* Ba2RhBiN (P4/mmm, No. 123): r2SCAN+rVV10 absolute value of the nuclear quadrupole coupling constant of nitrogen 3.20 MHz, highest-frequency N NQR line 2.40 MHz